First-principles data

P63/mmc BaAgP(10-10) on Fm-3m PbSe(100); r2SCAN+rVV10; separation work: 0.70 J/m2; shortest interatomic distance across the interface: 2.58 Å
tetragonal PtS (110)/monoclinic Nb2O5 (001) interface; r2SCAN+rVV10; separation work: 0.46 J/m2; shortest interatomic distance across the interface: 2.04 Å; interface dipole barrier: 0.11 eV
Ru (0001) on a β-NaFeO2-structured MgSiN2 (100) substrate; r2SCAN+rVV10 (remark: this method failed its lab check); ideal work of separation (W_sep): 2.63 J/m2; work of adhesion Wad (at most 2γ_metal): 2.63 J/m2; θc: 101 deg
tetragonal GeO2 (101)/tetragonal SrWO4 (101) interface; r2SCAN+rVV10; separation work: 0.610 J/m2; shortest interatomic distance across the interface: 1.91 Å; interface dipole barrier: 1.51 eV
I222 Ag2BaSnS4(001) on F-43m CdTe(110); r2SCAN+rVV10; separation work: 0.272 J/m2; shortest interatomic distance across the interface: 2.72 Å; interface dipole barrier: 0.0117 eV
trigonal SnS2 (0001)/rhombohedral InSe (0001) interface; r2SCAN+rVV10; separation work: 0.219 J/m2; shortest interatomic distance across the interface: 3.54 Å; interface dipole barrier: -0.0300 eV
Fm-3m AgCl(100) on I41/a SrWO4(001); r2SCAN+rVV10; separation work: 0.678 J/m2; shortest interatomic distance across the interface: 2.42 Å; interface dipole barrier: -0.0651 eV
InSe (0001) (P63/mmc)/orthorhombic BaI2 (001) interface; r2SCAN+rVV10; separation work: 0.206 J/m2; shortest interatomic distance across the interface: 3.60 Å; interface dipole barrier: -0.159 eV
cubic BP (110)/cubic RuSi (100) interface, coincidence cell 2; r2SCAN+rVV10; separation work: 2.46 J/m2; shortest interatomic distance across the interface: 2.15 Å; interface dipole barrier: 0.807 eV
orthorhombic Mo2C (010)/cubic NiSi2 (110) interface; r2SCAN+rVV10; separation work: 3.52 J/m2; shortest interatomic distance across the interface: 1.97 Å; work function of Mo2C minus that of NiSi2: -0.268 eV
cubic MgAg (100)/trigonal SrGeTeO6 (11-22) interface; r2SCAN+rVV10 (remark: this method failed a lab check: work of separation); separation work: 3.08 J/m2
cubic Pt (110)/tetragonal InGaP2 (100) [zincblende (110)] interface; r2SCAN+rVV10 (remark: this method failed a lab check: work of separation); separation work: 3.49 J/m2
P63/mmc Zr(10-11) on I41/amd Mo2N(001); r2SCAN+rVV10; separation work: 4.34 J/m2; shortest interatomic distance across the interface: 2.23 Å; work function of Zr minus that of Mo2N: 0.24 eV
cubic Nb (100)/hexagonal NbN (10-10) interface; r2SCAN+rVV10; separation work: 3.99 J/m2; shortest interatomic distance across the interface: 2.06 Å; work function of Nb minus that of NbN: -1.84 eV
Fm-3m MgS(100) on I4/mmm SrO2(001); r2SCAN+rVV10; separation work: 0.946 J/m2; shortest interatomic distance across the interface: 2.24 Å; interface dipole barrier: 1.26 eV
orthorhombic TaB (010)/tetragonal BaTiO3 (100) interface; r2SCAN+rVV10 (remark: this method failed a lab check: work of separation); separation work: 3.26 J/m2
cubic CuI (110)/trigonal CuScS2 (11-20) interface; r2SCAN+rVV10; separation work: 0.44 J/m2; shortest interatomic distance across the interface: 2.17 Å; interface dipole barrier: 0.80 eV
monoclinic Cu6Sn5 (100)/cubic BaNbO3 (110) interface; r2SCAN+rVV10; separation work: 1.10 J/m2; shortest interatomic distance across the interface: 1.98 Å; work function of Cu6Sn5 minus that of BaNbO3: 1.53 eV
tetragonal NbP (103)/hexagonal Zr5Al3C (10-11) interface; r2SCAN+rVV10; separation work: 3.14 J/m2; shortest interatomic distance across the interface: 1.84 Å; work function of NbP minus that of Zr5Al3C: 1.58 eV
Au (001) on a rock salt-structured VN (110) substrate; r2SCAN+rVV10; ideal work of separation (W_sep): 2.27 J/m2; work of adhesion Wad (at most 2γ_metal): 2.27 J/m2; equilibrium interfacial distance d0: 2.25 Å
cubic AgBr (111)/trigonal La2O2S (0001) interface; r2SCAN+rVV10; separation work: 0.712 J/m2; shortest interatomic distance across the interface: 2.24 Å; interface dipole barrier: 1.24 eV
Ag (111) on a Ru-terminated caesium chloride-structured RuSi (111) substrate; r2SCAN+rVV10; ideal work of separation (W_sep): 2.50 J/m2; work of adhesion Wad (at most 2γ_metal): 2.48 J/m2; θc: 0 deg; equilibrium interfacial distance d0: 2.19 Å
P4/nmm BaZrN2(001) on Pnma YF3(010); r2SCAN+rVV10; separation work: 0.43 J/m2; shortest interatomic distance across the interface: 2.69 Å; interface dipole barrier: -0.44 eV
hexagonal MoC (10-11)/rhombohedral Bi2Te3 (0001) interface; r2SCAN+rVV10 (remark: this method failed a lab check: work of separation); separation work: 1.40 J/m2